DFT results

## BaGaSnH (P3m1), at 600 K
r2SCAN results
median phonon group velocity (heat-carrying modes): 1.9 km/s

## Y₂Se₂S (Immm), at 300 K
r²SCAN+rVV10 results
κ-weighted median phonon group velocity for transport along the most conductive direction: 1.9 km/s
median relaxation time of heat-carrying phonons along the highest-κ direction: 15 ps

## GdPS (Pnma), at 300 K
r2SCAN results
median speed of heat-carrying phonons along the lowest-κ direction: 1.9 km/s
median phonon lifetime (heat-carrying modes, minimum-κ direction): 24 ps

## Ge₃AsP₂ (C2/m), at 300 K
r²SCAN+rVV10 results
median speed of heat-carrying phonons along the lowest-κ direction: 0.78 km/s
median phonon lifetime (heat-carrying modes, minimum-κ direction): 64 ps